Crystal & Symmetry & Method & Average linear thermal expansion coefficient at 300 K [10⁻⁶/K] & Mean coefficient of linear thermal expansion from 300 to 1000 K [10⁻⁶/K] & Mean linear CTE at 300 K (full QHA) [10⁻⁶/K] & Grüneisen parameter γ at 300 K & Thermal pressure coefficient at 300 K [MPa/K] & Zero-point volume expansion [% of volume] & expt. \\
\hline
Nb2C & P-3m1 & r²SCAN & 4.6 & 5.3 & 4.7 & 1.35 & 3.2 & 0.40 & Nb2C (phase not stated): linear thermal expansion coefficient = 8.7 10⁻⁶/K \\